| Crystal | Symmetry | Case | Method | Work function [eV] |
|---|---|---|---|---|
| Cu3 Ge1 S4 | P-43m, cubic | (100) surface plane | r²SCAN+rVV10 | 5.65 |
| Sc3RuZn2 | P4/mmm | (101) surface, ending in ScZn over ScRu | DFT (r2SCAN) | 3.28 |
| Ag1 Ge2 Pd1 Sr1 | I-4m2, tetragonal | (101) surface plane, Sr-terminated, with Pd beneath | DFT (r2SCAN) | 2.10 |
| LaPt2Zn3 | P6/mmm | (0001) surface, ending in LaPt2 over 3 Zn | DFT (r2SCAN) | 3.07 |